When positive charge carriers (holes) in AgNO₃ in R3m, #160 is calculated with r2SCAN+SOC, the Seebeck coefficient S at room temperature and doping concentration 1e+18 cm⁻³ is 739 μV K⁻¹, the Seebeck coefficient S at room temperature and doping concentration 1e+19 cm⁻³ is 541 μV K⁻¹, the Seebeck coefficient S at room temperature and doping concentration 1e+20 cm⁻³ is 344 μV K⁻¹ and the Seebeck coefficient S at room temperature and doping concentration 1e+21 cm⁻³ is 160 μV K⁻¹.

We ran r²SCAN on AlMgZn₅ in Pnma, #62 and found that its volume per atom is 16 Å³/atom.

When As₂Ca₂Ge in P2₁/c, #14 is calculated with r²SCAN, the energy above the convex hull is 56 meV/atom, the crystal binding energy relative to isolated atoms is 3.74 eV atom⁻¹ and the ρ is 4.12 g/cc.

We ran r²SCAN on the (101) surface plane of CaCu₂P₂ in I4/mmm, #139 (top layer a half-occupied layer of Ca, then Cu) and found that its displacement of surface calcium atoms away from the middle of the slab is -0.30 Å.

When NbPtAu in Cmcm is calculated with r²SCAN, the Nb-4d N(EF) per eV per Nb atom is 0.98, the Pt-5d N(EF) per eV per Pt atom is 0.31 and the Au-5d N(EF) per eV per Au atom is 0.17.

We ran HSE06 on MoN₂Ti in I4₁/amd, #141 (remark: doubtful: it includes the strain energy of another functional's geometry) and found that its enthalpy of formation is -0.9 eV atom⁻¹.

When Heusler Ag₂InLa is calculated with r²SCAN, the λ_dip (reflectance) is 450 nm and the dip reflectivity R_dip is 35 %.

When Ga₄MgY in Immm, #71 is calculated with r²SCAN, the elastic stiffness constant C11 is 140 GPa, the elastic stiffness constant C12 is 41.4 GPa, the elastic stiffness constant C13 is 40.2 GPa, the elastic stiffness constant C22 is 117 GPa, the elastic stiffness constant C23 is 33.9 GPa and the elastic stiffness constant C33 is 152 GPa.

We ran r2SCAN shifted to the HSE06 gap on TlCoTiS3 in P21/m and found that its calculated absorption onset relative to the band gap is 0.13 eV, its direct absorption edge (α = 10 μm⁻¹) is 1.72 eV, its direct optical absorption coefficient α at λ = 589 nm is 26 per μm and its ideal solar cell efficiency for a 0.5 μm thick absorber with direct absorption only is 28.3 %.

We ran r2SCAN+rVV10 on Ba6Sb2PN in P21/c and found that its effective mass of electrons is 0.75 m0.

When AgSbTe in Pnma is calculated with PBEsol+D3(BJ) (remark: doubtful: it includes the strain energy of another functional's geometry), the enthalpy of formation is 0.2 eV atom⁻¹.

We ran PBEsol on HfO2 in Pca21 and found that its RMS localisation radius of the STH is 1.86 Å and its polaron-equation EST for holes is 0.56 eV.

We ran HSE06 on Ba2V3F12 in P-1 and found that its high-frequency dielectric constant is 3.62, its index of refraction (n) is 1.90, its birefringence magnitude is 0.889, its reflectance in the transparent region below the gap is 0.097 and its electronic part of the polarisability (αel) is 26.1 Å³ per formula unit.

We ran r²SCAN on S₂SnV in R3̄m, #166 and found that its enthalpy of formation is -0.8 eV atom⁻¹.

We ran r2SCAN+U on perovskite MnO₃Y and found that its Λ50 (r2SCAN+U phonon BTE, 300 K) is 26.7 nm, its r2SCAN+U BTE 4ph share of heat-carrying phonon scattering at room temperature is 5.3 % and its ratio of polycrystalline (50 nm grains) to single-crystal lattice thermal conductivity at room temperature in r2SCAN+U is 64.8 %.

We ran PBEsol on AgAuCs₂S₄Ti in C222, #21 (1 GPa) and found that its lowest optical phonon frequency at Γ (imaginary shown as negative) is 36.34 cm-1, its direction-averaged optical dielectric constant is 5.869 and its orientationally averaged refractive index in the long-wavelength limit is 2.422.

When C₄HgK₂N₄ in Fd3̄m, #227 is calculated with PBE, the enthalpy of formation is 0.0 eV atom⁻¹. When it is measured, the formation enthalpy is -32.2 kJ/mol.

We ran r²SCAN on LaPdGeP in P4/nmm and found that its elastic stiffness constant C11 is 136 GPa, its elastic stiffness constant C12 is 73.3 GPa, its elastic stiffness constant C13 is 52.8 GPa, its elastic stiffness constant C33 is 149 GPa, its elastic stiffness constant C44 is 31.4 GPa and its elastic stiffness constant C66 is 54.9 GPa.

When SnTe₄Zn₂ in P4̄2m, #111 is calculated with r2SCAN+rVV10, the average partial charge on zinc by Bader partitioning is 0.56 e, the average partial charge on tin by Bader partitioning is 0.80 e and the average partial charge on tellurium by Bader partitioning is -0.48 e.

When CdGeK₂Te₄ in I4̄2m, #121 is calculated with r2SCAN+rVV10, the compression modulus is 22 GPa.

When the (111) surface plane of Ca₇N₉NbSi₂ in P2₁/m, #11 (top layer N, then 5 Ca, from the bulk band edges) is calculated with HSE06, the surface ionization potential is 3.6 eV.

We ran r2SCAN+rVV10 with HSE06 band edges on interstitial Si in Al2SiTe in I-42d (in the growth that favours it most) and found that its defect formation energy at mid-gap is 2.93 eV.

We ran r2SCAN+rVV10 on cubic HfO₂ (111) on an Y₃TaO₇ (110) substrate and found that its separation work is 3.42 J m-2, its shortest interfacial contact distance is 2.02 Å and its interface dipole potential is 0.60 eV.

When Ag₂O₃Si in P2₁2₁2₁, #19 is calculated with r²SCAN, the percent expansion of the a axis for 1% volume expansion is 0.12, the percent change in lattice parameter b per 1% change in volume is 0.40 and the percent c-axis strain at 1% volumetric strain is 0.48.